olivine-type Ca2SiSe4 | r²SCAN | unit cell volume: 794.6 Å³ | number of atoms in the cell: 28 | volume per atom: 28.38 Å³
TiSiC2 [No. 156] | PBEsol | cell volume V: 46.00 Å³ | number of atoms in the cell: 4
open-framework Si (Si24) [Cmcm] | r2SCAN+rVV10 | cell volume (24 atoms): 518.1 Å³
C3H3BrN2S3 [No. 11] | HSE06+D3(BJ) | volume of the unit cell: 389.7 Å³ | number of atoms in the cell: 24
TiV3In2C2 [No. 156] | PET-MAD-S 1.6 (machine-learned potential) | unit cell volume (Z = 1): 109.7 Å³
RbMgSbCl6 [No. 149] | HSE06 | unit cell volume (9 atoms): 290.7 Å³ | volume per atom: 32.30 Å³
Cs2UZrO6 [No. 225] | LDA | cell volume V (40 atoms): 606.0 Å³
Rb2CaMgBi2 [No. 115] | vdW-DF3-opt2 | unit-cell volume (6 atoms): 228.6 Å³
ZnN6 [No. 5] | PBEsol | unit cell volume: 395.8 Å³ | number of formula units Z: 4
Na2TlAgF6 [No. 146] | r²SCAN | cell volume V (hexagonal axes): 448.5 Å³ | number of atoms in the cell: 30
Cu2Al3 [No. 69] | OFR2 | unit cell volume: 273.5 Å³ | number of atoms in the cell: 20 | volume per atom: 13.67 Å³
Y4Hf3Zr3O18 [Cm] | BEEF-vdW | unit cell volume: 808.7 Å³ | number of atoms in the cell: 56 | volume per atom: 14.44 Å³
Na2TiAs2 [No. 72] | PBEsol | volume of the unit cell: 502.8 Å³ | number of atoms in the cell: 20 | volume per atom: 25.14 Å³
CoMnF6 [P21/c] | r2SCAN+U | cell volume V (Z = 2): 194.9 Å³
CrTiSiC3 [No. 156] | HISS | unit cell volume: 68.87 Å³ | number of formula units Z: 1
GaAl3P2As2 [Cmm2] | GFN1-xTB (tight binding) | unit-cell volume: 348.7 Å³ | number of atoms in the cell: 16